Simulation summary

formula	space group	experimental value	method	molar heat capacity at constant volume at 50 K [J/(mol K)]	molar heat capacity at constant volume at 100 K [J/(mol K)]	molar heat capacity at constant volume at 200 K [J/(mol K)]	molar heat capacity at constant volume at 298 K [J/(mol K)]	molar heat capacity at constant volume at 600 K [J/(mol K)]	molar heat capacity at constant volume at 1000 K [J/(mol K)]
Ag5Mg3F12	P-62m	-	r2SCAN meta-GGA	122	250	392	444	484	494
NiPdSi₂	No. 11	-	r2SCAN meta-GGA	16.0	46.4	78.0	88.8	96.8	98.8
ThPd2Si2	I4/mmm	-	r2SCAN meta-GGA	41.5	76.5	106.0	115.5	122.0	124.0
C₇H₅KOS	No. 15	-	r2SCAN+rVV10	48	81	123	160	249	303
NbS₂Br₂	No. 12	-	r2SCAN+rVV10	33.0	69.0	100.5	112.0	121.0	123.5
Y₂Ge₂O₇	No. 96	-	r2SCAN meta-GGA	30	88	164	205	251	265
Ti3P-type Ta₃Ge	-	-	r2SCAN meta-GGA	31.2	66.4	88.8	94.4	98.4	99.2
Na₃Mg₂P₅O₁₆	No. 13	-	r2SCAN meta-GGA	62	177	333	426	559	611
Mg₆Sn₂Ge	No. 71	-	r2SCAN meta-GGA	55.8	135.9	194.4	209.7	220.5	223.2
Li14P2O3N6	P-3	-	r2SCAN meta-GGA	12	85	282	410	552	595
Cs₂UCl₆	No. 164	-	r2SCAN+U	124.2	175.5	207.9	216.0	222.3	224.1
α-LiAlO₂	-	heat capacity 67.83 J/(mol K) (α, 298.15 K)	r2SCAN meta-GGA	1.6	12.4	45.6	67.2	89.6	96.0